PET-OMAD-S (machine-learned potential) gives In₅AlP₄Sb₂ (space group Cm, No. 8) (+1% uniaxial strain along [010]) a volume of 27 Å³ per atom.

DD-RSH-CAM predicts that substitutional arsenic on the germanium site in delta-germanium disulfide (space group I4₁/acd, No. 142) has a transition level above valence band (+1/0) of 2.38 eV, a transition level below conduction band (+1/0) of 1.74 eV, a transition level above valence band (0/-1) of 2.63 eV and a transition level below conduction band (0/-1) of 1.48 eV.

r2SCAN+rVV10 predicts that ReFeB₂ (space group Amm2, No. 38) has a density of states within about 0.2 eV of the Fermi level of 0.442 states/eV per atom, a mean Fermi velocity of 4.148 10⁵ m/s, a spin polarisation near the Fermi level of -17.96 % and a largest spin moment on one atom of 2.145 μB.

vdW-DF-cx predicts that Cu2InSn (space group Pmc21) has a calculated band gap of 0.0 eV.

r²SCAN gives HfZr₂Ir₂CuAl₃ (space group Amm2, No. 38) a states at Fermi level with spin-orbit coupling of 0.24 per eV per atom and a cohesive energy with spin-orbit coupling of 5.78 eV/atom.

r²SCAN predicts that ScGa₂ (space group I4₁/amd, No. 141) has a wavelength (dip in reflectance) of 720 nm and a reflectance (dip in reflectance) of 57 %.

HSE predicts that Sr₃Sc₄O₉ (space group R3, No. 146) has a volume of 14 Å³ per atom.

GGA-PBEsol gives Ti₄Ni₄In₂BiSb (space group I4̄, No. 82) (-1.5% biaxial strain in the (001) plane) a lowest optical phonon at the zone centre (negative if imaginary) of 91.74 cm⁻¹.

SevenNet-l3i5 (machine-learned potential) gives half-Heusler TiNiGe (space group F4̄3m, No. 216) (+2.4% uniaxial strain along [111]) a volume of 15 Å³ per atom.

r2SCAN+rVV10 predicts that K(110) deposited on PtSi(210) (MnP structure) has a work of separation of 1.50 J/m², a work of adhesion (at most twice the metal's surface energy) of 0.26 J/m², a contact angle of 0 degrees and a spacing of 1.95 Å.

r2SCAN+rVV10 predicts that Ba₄CuInS₆ (space group P2₁/c, No. 14) has an electron density of states mass of 0.65 m_e, an effective density of conduction states at 300 K of 1.3e+19 per cm³, a distance to the next conduction band of 0.00 eV, a hole mass of 4.4 m_e, a hole density of states mass of 5.0 m_e and an effective density of valence states at 300 K of 2.8e+20 per cm³.

r²SCAN gives Ca₂PtAg (space group P2₁/m, No. 11) an interband ε2 (0.5 eV) of 35, an interband ε2 (0.75 eV) of 21, an interband ε2 (1 eV) of 15, an interband ε2 (1.25 eV) of 14, an interband ε2 (1.5 eV) of 18 and an interband ε2 (2 eV) of 16.

r²SCAN predicts that BaMgMnS₃ (space group Cmcm, No. 63) has a rms displacement along one axis at 298 K (Ba) of 0.114 Å, a rms displacement along one axis at 298 K (Mg) of 0.117 Å, a rms displacement along one axis at 298 K (Mn) of 0.100 Å and a rms displacement along one axis at 298 K (S) of 0.102 Å.

r2SCAN with HSE06 band edges predicts that Ru vacancy in TaRuAs (space group F-43m) has a unpaired electrons (charge +2) of 0.00, a unpaired electrons (charge +1) of 1, a unpaired electrons (charge 0) of 0.00, a unpaired electrons (charge -1) of 1, a unpaired electrons (charge -2) of 0.00 and a unpaired electrons (charge -4) of 0.00.

r²SCAN predicts that Al₂S₃ (aluminium sulfide) (space group R3̄c, No. 167) has a density of 2.89 g/cm³ and a cohesive energy of 4.42 eV/atom. Experimentally, it has a density of 2.36 g/cm³ (γ). Experimentally, Al2S3 (P61) has a cohesive energy of 4.59 eV per atom (heats of formation).

GGA-PBEsol predicts that ZnS (zinc sulphide) (space group P6₃mc, No. 186) (+1% uniaxial strain along [1-100]) has a lowest optical phonon at the zone centre (negative if imaginary) of 17.51 cm⁻¹.